| crystal | space group | functional | conduction-band deformation potential [eV] |
|---|---|---|---|
| Ag2AlBO4 | I-4 | strained cells' levels (r²SCAN, without spin-orbit coupling) | 4.2 |